When intermetallic ScNi2Al3 (space group #123) is calculated with DFT-r2SCAN, the cell volume (Z = 2) is 172.0 Å³ and the volume per atom is 14.33 Å³.

We ran PET-MAD-S 1.6 (machine-learned potential) on rubidium zinc bromide (RbZn2Br5) (space group #5) and found that its cell volume is 523.9 Å³ and its number of formula units Z is 2.